Computed values

With HSE06 hybrid DFT, we obtain for interstitial H (H_i) in Cd4Te3S (Pmn2_1) a transition level above valence band (+1/-1) of 1.48 eV and a transition level below conduction band (+1/-1) of 0.16 eV.
With r2SCAN meta-GGA, we obtain for NaBeN (Cmce) a field gradient Vzz (Na) of -0.28 ×10²¹ V/m², a field gradient's asymmetry (Na) of 0.17, a quadrupole coupling size (Na) of 0.706 MHz, a highest NQR line (Na) of 0.354 MHz, a field gradient Vzz (Be) of 1.25 ×10²¹ V/m² and a field gradient's asymmetry (Be) of 0.15.